First-principles data

crystal, symmetry, method, result
S5Ti, "Cmcm, orthorhombic", r2SCAN+D4, magnetic moment 0.00 μB/formula unit
CdNb2O9Sn3, "Cm, monoclinic", r²SCAN, magnetic moment per formula unit 0.00 μB